We ran vdW-DF on CsRbLi2I4 in Imm2 and found that its CsLiI2–RbLiI2 mixing energy (Immm endmembers as reference) is 2.424 meV atom⁻¹.